{"formula": "Al1 Mg2 Ni1", "sg": "P6_3/mmc, #194", "case": "under uniaxial strain of -1.5% in the [1-100] direction", "xc": "r2SCAN", "lattice constant a [Å]": 4.203, "lattice constant c [Å]": 8.552, "density [g/cm³]": 3.373, "mean distance to the nearest neighbour [Å]": 2.606, "shortest distance from Ni to its first shell of neighbours [Å]": 2.415, "longest distance from Ni to its first shell of neighbours [Å]": 2.452}
{"formula": "Al6 Co1 Cu2 Ru1", "sg": "P3m1, #156", "xc": "r2SCAN", "lattice constant a [Å]": 4.094, "lattice constant c [Å]": 9.986, "density [g/cm³]": 5.143, "mean distance to the nearest neighbour [Å]": 2.435}
{"formula": "Co1 Fe1 Ni1 Pt1", "sg": "Pmmm, #47", "case": "under uniaxial strain of +1.5% in the [010] direction", "xc": "PBEsol", "lattice constant a [Å]": 3.560, "lattice constant b [Å]": 3.662, "lattice constant c [Å]": 3.668, "density [g/cm³]": 12.80, "mean distance to the nearest neighbour [Å]": 2.554, "shortest distance from Fe to its first shell of neighbours [Å]": 2.554}
{"formula": "Ag3PO4 (silver phosphate)", "sg": "P-43n, #218", "lab value": "a = 6.01 Å (H2_1, diffraction)", "xc": "optB86b-vdW", "lattice constant a [Å]": 6.028}
{"formula": "Ta2W3N5", "sg": "Amm2", "xc": "r2SCAN", "lattice constant a [Å]": 2.888, "lattice constant b [Å]": 2.890, "lattice constant c [Å]": 25.09, "density [g/cm³]": 15.60, "mean distance to the nearest neighbour [Å]": 2.200, "shortest distance from W to its first shell of neighbours [Å]": 2.186}
{"formula": "Ba4 Ga1", "sg": "I4/m, #87", "xc": "r2SCAN", "lattice constant a [Å]": 11.01, "lattice constant c [Å]": 4.220, "density [g/cm³]": 4.016, "mean distance to the nearest neighbour [Å]": 3.466}
{"formula": "alpha-manganese(II,III) oxide", "lab value": "a = 5.76, c = 9.44 Å (hausmannite)", "xc": "PBE+D3", "remark": "D3 may have made this false", "lattice constant a [Å]": 5.728, "lattice constant c [Å]": 9.433}
{"formula": "moissanite-6H (silicon carbide)", "case": "(11-20) in-plane biaxial strain of +3%", "lab value": "unstrained SiC (6H, P63mc): density 3210 kg/m³ (300 K); unstrained SiC (α, P63mc): a = 3.08, c = 15.1 Å (298 K)", "xc": "r2SCAN", "lattice constant a [Å]": 3.142, "lattice constant c [Å]": 15.56, "density [g/cm³]": 3.060, "mean distance to the nearest neighbour [Å]": 1.903, "shortest distance from Si to its first shell of neighbours [Å]": 1.903, "longest distance from Si to its first shell of neighbours [Å]": 1.945}